(100)-oriented NaGdTiO4 surface (Pbcm) | HSE06, as a correction to r2SCAN+U+rVV10 (remark: the crystal distorts in a learned potential) | surface HSE06 ionisation potential (IP): 5.77 eV | E_vac − E_CBM (HSE06, most stable face): 1.53 eV